Simulation summary

| formula | space group | functional | lowest zone-center optical phonon frequency (negative if imaginary) [cm-1] |
|---|---|---|---|
| HfIrAg₂ | P4/mmm, no. 123 | PET-OMAD-S (machine-learned potential) | 100.3 |